{"formula": "Mg2ZrO4", "sg": "C2/m", "xc": "r²SCAN", "magnetic moment [μB/formula unit]": 0.00}
{"formula": "Ag2BrCl", "sg": "R-3m", "xc": "r2SCAN+rVV10", "net moment [μB/formula unit]": 0.00}